GaAlN2 (Cm) by MACE-MPA-0+D3(BJ) (machine-learned potential) -> volume of the unit cell 175.0 Å³, number of formula units Z 4